Computed values

Q: What does Boltzmann equation in r2SCAN+U give for Cu3SrO4 (#223)?
A: The mean fractional phonon linewidth ⟨Γ/ω⟩ at T = 300 K from r²SCAN+U is 1.7 %.